First-principles data

gamma-TiAl in P4/mmm was studied in vdW-DF2, where its bulk modulus equals 106 GPa. Experiment gives TiAl (γ, P4/mmm) a bulk modulus of 111 GPa.